Simulation summary

HSE predicts that BiNiO4 (I41md, no. 109) has a volume of the conventional unit cell of 279.1 Å³ and a number of formula units Z of 4.